First-principles data

At the r2SCAN meta-GGA level, ScPd2Zn9 [R-3m] shows an absorption cross section per unit volume of a small sphere in water from 400 to 700 nm of 13 μm²/μm³ and an absorption cross section per unit volume of a small sphere in water from 700 to 1350 nm of 4.4 μm²/μm³.
According to r2SCAN meta-GGA, SrAgAu2Ga [I-4m2] has an absorption cross section per unit volume of a small sphere in water from 400 to 700 nm of 30 μm²/μm³ and an absorption cross section per unit volume of a small sphere in water from 700 to 1350 nm of 4.8 μm²/μm³.